| Crystal | Space group | Method | Result |
|---|---|---|---|
| WSe₃ (tungsten triselenide) | No. 191 | r2SCAN | volume of the unit cell 386.0 Å³; number of formula units Z 3 |
| NbVB | No. 139 | r²SCAN+D3(BJ) | unit cell volume (Z = 4) 142.4 Å³ |
| rock-salt GeSe | Fm-3m | PBEsol | cell volume V (8 atoms) 172.6 Å³ |
| CuP₂ (copper diphosphide) | No. 14 | PBE | unit-cell volume 195.7 Å³; number of formula units Z 4 |
| Ta2IrRu5Si4 | I4/mmm | PBEsol | volume of the unit cell (Z = 2) 322.0 Å³ |
| La₃IrGa | No. 12 | r2SCAN | cell volume V (Z = 4) 588.4 Å³ |
| CaCu₂Zn₂B | No. 123 | PBEsol | cell volume 88.16 Å³; number of formula units Z 1 |
| Cs₂MgGe | No. 63 | LDA | conventional cell volume (Z = 4) 612.7 Å³ |